Computed values

cesium thallium selenide (CsTlSe) in P4/nmm by r2SCAN+rVV10 → in-plane (ab) electron effective mass 0.75 m_e, electron effective mass along c 0.31 m_e
hydrochlorothiazide form I (C7H8ClN3O4S2) by r2SCAN+rVV10 → effective electron mass in the b direction 7.1 m_e, electron m* at 13° relative to the c axis 25 m_e
C34H18O2 in C2 by r2SCAN+rVV10 → effective electron mass in the b direction 4.0 m_e, electron effective mass in a direction tilted 2 degrees from the perpendicular to the ab plane 19 m_e, me* (2° from [100]) 43 m_e
LiZnBr3 in P21/m by r2SCAN+rVV10 → effective electron mass in the b direction 0.33 m_e, effective mass of electrons along the crystallographic a axis 0.38 m_e, effective mass of electrons along the ab-plane normal 0.49 m_e
ScBi2O4I in P4/mmm by r²SCAN → in-plane (ab) electron effective mass 0.20 m_e, electron effective mass along c 0.41 m_e
AgC2N3 in Pnma by r2SCAN+rVV10 → effective mass of electrons along the crystallographic a axis 0.38 m_e, effective electron mass in the b direction 0.82 m_e, electron effective mass along c 20 m_e
K2Fr2OI2 in I4/mmm by r2SCAN+rVV10 → in-plane (ab) electron effective mass 0.32 m_e, electron effective mass along c 0.34 m_e
sodium cerium neodymium sulfide (Na4Ce3NdS8) in R-3m by r²SCAN → in-plane (ab) electron effective mass 2.7 m_e, electron effective mass along c 1.9 m_e
GaLa3OS5 in Pnma by r²SCAN → effective electron mass in the b direction 0.38 m_e, effective mass of electrons along the crystallographic a axis 0.50 m_e, electron effective mass along c 1.3 m_e
BiCl2F in Immm by r2SCAN+rVV10 → effective mass of electrons along the crystallographic a axis 0.30 m_e, effective electron mass in the b direction 2.3 m_e, electron effective mass along c 3.5 m_e
lithium thallium strontium chloride (LiTlSrCl4) in P21/m by r2SCAN+rVV10 → effective electron mass in the b direction 0.61 m_e, electron m* at 5° relative to the c axis 0.95 m_e, mn* at 5° to the bc-plane normal 2.5 m_e
francium cobalt oxide (Fr3CoO3) in P21/m by r2SCAN+U+rVV10 → electron m* at 13° relative to the c axis 6.7 m_e, effective electron mass in the b direction 7.5 m_e, mn* at 13° to the bc-plane normal 9.9 m_e
C14H9BrN4O in C2/m by r2SCAN+rVV10 → electron effective mass along c 0.88 m_e, effective electron mass in the b direction 3.8 m_e
Li2Ge3Br8 in C2/m by r2SCAN+rVV10 → effective electron mass in the b direction 0.35 m_e, electron m* at 4° relative to the c axis 0.44 m_e, mn* at 4° to the bc-plane normal 1.4 m_e
strontium americium niobium oxide (Sr2AmNbO6) in P21/c by r²SCAN → mn* at 22° to the bc-plane normal 3.3 m_e, electron effective mass me* at 2° to [10−1] 3.8 m_e, effective electron mass in the b direction 4.7 m_e
barium lanthanum tungsten oxide (Ba2LaWO6) in C2/m by r2SCAN+U → mn* at 3° to the bc-plane normal 0.66 m_e, electron m* at 3° relative to the c axis 1.3 m_e, effective electron mass in the b direction 1.3 m_e
Nd2CaS2F4 in I4/mmm by r²SCAN → in-plane (ab) electron effective mass 0.33 m_e, electron effective mass along c 1.5 m_e
CaO2 in C2/c by r²SCAN → effective mass of electrons along the crystallographic a axis 0.43 m_e, effective electron mass in the b direction 1.5 m_e, effective mass of electrons along the ab-plane normal 12 m_e
barium tin vanadium oxide (BaSnV2O8) in C2/m by r²SCAN → effective electron mass in the b direction 1.4 m_e, effective mass of electrons along the crystallographic a axis 4.2 m_e
silver lead tin chloride (Ag2PbSnCl6) in R3 by r2SCAN+rVV10 → in-plane (ab) electron effective mass 1.4 m_e, electron effective mass along c 2.1 m_e
Pb4CdTe5 in I4/mmm by r2SCAN+rVV10 → in-plane (ab) electron effective mass 0.33 m_e, electron effective mass along c 0.095 m_e
Ca2SrPo3 in Immm by r2SCAN+rVV10 → effective mass of electrons along the crystallographic a axis 0.35 m_e, electron effective mass along c 0.36 m_e, effective electron mass in the b direction 0.37 m_e
Nb3PoBr7 in P3m1 by r2SCAN+rVV10 → in-plane (ab) electron effective mass 9.5 m_e, electron effective mass along c 1.2 m_e
rubidium silver nickel fluoride (Rb3AgNi2F9) in C2/m by r2SCAN+U → effective electron mass in the b direction 0.96 m_e, effective mass of electrons along the ab-plane normal 1.5 m_e, effective mass of electrons along the crystallographic a axis 8.3 m_e